Calculated properties

CaBi3O6 (R-3) / r²SCAN+rVV10 / magnetic moment 0.00 μB/formula unit
tetragonal PdPt2Co (P4/mmm) / vdW-DF / total spin moment per formula unit 2.80 μB
tetragonal Ni2CaP2 (I4/mmm) / r²SCAN+rVV10 / magnetic moment 0.00 μB/formula unit
hexagonal In2CoMg6 (P-62m) / r2SCAN / magnetic moment 0.00 μB per formula unit
HfNb2B2C (Cmmm) / r2SCAN / magnetic moment per formula unit 0.00 μB
MoWO5 (Amm2) / r2SCAN (remark: another spin order may be lower) / total spin moment 1.09 μB/formula unit
hexagonal AlYB4 (P6/mmm) / r2SCAN / magnetic moment per formula unit 0.00 μB
cubic FeNi (Pm-3m) / PBE / total spin moment per formula unit 3.52 μB